Within PET-OMat-S (machine-learned potential), Ag2PbGeS4 [C2/m] is found to have a volume of the unit cell of 325.3 Å³ and a number of formula units Z of 2.
CdPbSeTe [P3m1] was studied in vdW-DF3-opt1, where its unit cell volume (Z = 2) equals 264.8 Å³ and its volume per atom equals 33.10 Å³.
Sr2FeAlO6 [P4/mmm] was studied in r2SCAN, where its unit cell volume (10 atoms) equals 109.1 Å³ and its volume per atom equals 10.91 Å³.
Within PBEsol, Ba2LaSbO6 [P4/mmm] is found to have a cell volume V of 165.5 Å³ and a number of formula units Z of 1.